SnRbCsF$_{6}$ in P312 by r2SCAN meta-GGA → cell volume (9 atoms) 209.2 Å³
Hf$_{2}$GaNTe$_{2}$ in P-3m1 by r2SCAN meta-GGA → cell volume (Z = 1) 129.5 Å³